1. orthorhombic VCaSi₄O₁₁ (No. 33): r2SCAN+U and HSE06 elastic constant C44 16.6 GPa, elastic constant C55 36.6 GPa, elastic constant C66 30.3 GPa